Q: What does r2SCAN meta-GGA give for Zr4C2AsO (space group R-3m)?
A: The calculated band gap is 0.00 eV.

Task: estimate the HSE06 hybrid DFT result for WAl5 (space group R32) ([1-100] axis strained uniaxially by +2.4%).
Answer: calculated band gap 0.00 eV